Crystal; Symmetry; Theory; Interband ε2 (3 eV); Interband ε2 (5 eV)
CuNiNb; P6/mmm, No. 191; DFT-r2SCAN; 18; 8.1